Computed values

Compound  Space group  Method  Result
N4 Y3 Zr2  P3̄m1, No. 164  r²SCAN  elongation of the Wulff shape 1; ECS flatness 1.21; Wulff area fraction of the main facet family 67 %; mean specific surface energy of the Wulff polyhedron 1.23 J/m2; 5 nm particle formation energy -1.562 eV/atom; ECS sphericity 0.85
La2 Ni3  Cmce, No. 64  r2SCAN+rVV10  elongation of the Wulff shape 1.01; ECS flatness 1.254; Wulff area fraction of the main facet family 22 %; mean specific surface energy of the Wulff polyhedron 1.24 J/m2; 5 nm particle formation energy -0.087 eV/atom; ECS sphericity 0.96
As4 Mo3 Ti1  Pm, No. 6  r²SCAN  elongation of the Wulff shape 1; ECS flatness 1.09; mean specific surface energy of the Wulff polyhedron 1.31 J/m2; 5 nm particle formation energy -0.290 eV/atom; ECS sphericity 0.90
VNi4Ge  C2/m  r²SCAN  elongation of the Wulff shape 1.06; ECS flatness 1.01; mean specific surface energy of the Wulff polyhedron 2.038 J/m2; 5 nm particle formation energy -0.043 eV/atom; ECS sphericity 0.92
ZrRh3B  Pm-3m  r²SCAN  elongation of the Wulff shape 1; ECS flatness 1; mean specific surface energy of the Wulff polyhedron 2.259 J/m2; 5 nm particle formation energy -0.559 eV/atom; ECS sphericity 0.98